AMSET without the carriers' screening of phonons (r2SCAN's bands fitted to HSE06's, with spin-orbit coupling) predicts that Ga₂SiS in I4̄2d has an AMSET thermopower at n = 10¹⁹ cm⁻³ and T = 900 K of -494 μV/K, an inverse electron lifetime due to polar phonons in the impurity-free crystal at 900 K of 85.8 per ps and a POP share of the total electron scattering rate at 900 K (pure crystal) of 83 %.

AMSET, without screening, in r2SCAN with spin-orbit coupling predicts that InGeTe3 in P-31m (temperature: 900, carriers: electrons, doping: 19) has an AMSET thermopower at n = 10¹⁹ cm⁻³ and T = 900 K of -430 μV/K.